Calculations on O8 Pb1 Si2 Sn1 (space group C2/m) with r²SCAN yield a mean distance from the Pb site to its 6 nearest neighbours of 2.128 Å.